GGA-PBEsol run on monoclinic S2 Se6 Sn2 W1 Zr1 in C2/m finished: heat of formation = -0.57 eV/atom
r2SCAN meta-GGA run on trigonal Ba3 O12 Rb1 Re1 V2 in P-3m1 finished: average volume per atom = 16.9 Å³/atom
r2SCAN meta-GGA run on Sc6Ru5As in Immm finished: Bader volume averaged over Sc sites = 10.1 Å3, Bader volume averaged over Ru sites = 23.0 Å3, Bader volume averaged over As sites = 23.8 Å3
r2SCAN meta-GGA run on CrxZn1−xPt3 (x = 0.25) in Pm-3m, random substitutional alloy finished: alloy formation energy relative to the end members = -9.9 meV per atom, solid-solution interaction parameter W = -0.212 eV per shared site, ρ_calc = 18.19 g/cc, excess volume relative to Vegard's law = -0.1 %
r2SCAN+rVV10 run on triclinic C17H22N2O2 in P1 finished: electron effective mass m* = 1.90 m_e
r2SCAN+rVV10 shifted to the HSE06 gap run on Cr2Se9 in C2/c finished: n∞ = 3.19, high-frequency dielectric constant = 10.2, refractive index n (λ = 589 nm) = 3.94, Δn(λ → ∞) = 0.420, birefringence at 589 nm = 0.672, direct absorption edge (α = 1 μm⁻¹) = 1.23 eV
r2SCAN meta-GGA run on tetragonal Ca1 Ge1 Ir1 Si2 in I4mm finished: bare conduction-electron plasma energy Ep = 4.24 eV, smallest eigenvalue of the unscreened plasma frequency tensor = 4.04 eV, lowest plasmon excitation energy = 17.46 eV, localized surface plasmon resonance quality factor −ε1/ε2 at 633 nm = 0.42, solar absorptance of an opaque sample = 40 %, VLT (10 nm film) = 30 %
GGA-PBEsol run on tetragonal Cu1 Ga2 Ta1 in P4/mmm finished: elastic Debye temperature θD = 370.5 K
r2SCAN meta-GGA run on rhombohedral Cl1 Li7 N2 in R-3m finished: energy above hull (E_hull) = 1 meV per atom, cohesive energy per atom = 2.97 eV/atom, ρ_calc = 1.57 g/cc
HSE06 + spin-orbit coupling run on rock-salt YP finished: undoped conductivity σ divided by scattering time τ at 300 K = 38 ×10¹⁸ per Ω m s, undoped conductivity σ divided by scattering time τ at 600 K = 41 ×10¹⁸ per Ω m s, undoped conductivity σ divided by scattering time τ at 900 K = 45 ×10¹⁸ per Ω m s
r2SCAN meta-GGA run on trigonal Ba2 F6 Zn1 in P-3m1, -0.75% uniaxial deformation along [0001] finished: average transverse strain = 0.249 %
r2SCAN meta-GGA run on tetragonal Cu1 K1 Na4 O2 Se1 in P4/mmm finished: harmonic mean of the directional hole effective masses = 2.102 m_e